First-principles data

Pt-Ag-Sn compound PtAg$_4$Sn in C2/m
functional: r2SCAN meta-GGA
cell volume V: 212.4 Å³
number of formula units Z: 2